DFT results

Within PET-OMat-S (machine-learned potential), Ge4C in R3m, #160 (+3% biaxial strain in the (0001) plane, other dimensions held) is found to have a lowest optical phonon at the zone centre (negative if imaginary) of 50.43 cm⁻¹. Within r²SCAN+rVV10 with HSE06 band edges, a film of Au(100) on BaSnO3(100) (remark: this method failed a lab check: a barrier's change between two metals on one substrate) is found to have an electron barrier of 0.631 eV and a hole barrier of 1.95 eV. Ag4BrCl2F in Pmn21, #31 was studied in r²SCAN+rVV10, where its hole mass (along c) equals 0.45 m_e, its hole mass (along b) equals 2.3 m_e and its hole mass (along a) equals 6.9 m_e. Mg4TeSe3 in P-43m was studied in DD-RSH-CAM, where its computed band gap by DD-RSH-CAM equals 3.81 eV. Within DFT (r2SCAN), PtCo3Sc2 in R-3m, #166 is found to have an energy of formation of -0.57 eV/atom. Within r²SCAN with HSE06 band edges, a Cd vacancy defect in CdSiAsP in Cc, #9 is found to have a transition level above valence band (+2/0) of 0.14 eV, a transition level below conduction band (+2/0) of 1.67 eV, a transition level above valence band (0/-1) of 0.18 eV, a transition level below conduction band (0/-1) of 1.64 eV, a transition level above valence band (-1/-2) of 0.21 eV and a transition level below conduction band (-1/-2) of 1.60 eV. Within DFT (r2SCAN), HgMg2S3 in Cmc21, #36 (temperature: 300) is found to have a lattice thermal conductivity in its best direction at 300 K by the Boltzmann equation in r2SCAN of 3.11 W/(m K), a mean lattice thermal conductivity with one isotope of each element at 300 K by the Boltzmann equation in r2SCAN of 2.36 W/(m K), a share of the heat-carrying phonons' scattering that is by four-phonon collisions at 300 K by the Boltzmann equation in r2SCAN of 26.0 %, a free path beyond which half of the heat is carried at 300 K by the Boltzmann equation in r2SCAN of 12.1 nm, a lattice thermal conductivity along a at 300 K by the Boltzmann equation in r2SCAN of 1.82 W/(m K) and a lattice thermal conductivity along b at 300 K by the Boltzmann equation in r2SCAN of 2.00 W/(m K). Within DFT (r2SCAN), AuZr2Hf in P4mm, #99 is found to have a nearest neighbours (Hf–Au) of 2.92 Å, a nearest neighbours (Zr–Au) of 3.03 Å and a nearest neighbours (Hf–Zr) of 3.12 Å.